- aluminum orthovanadate [No. 63]: DFT-r2SCAN hole mass (harmonic mean over directions) 1.935 m_e, highest zone-centre vibration of the computed cell 998.1 cm⁻¹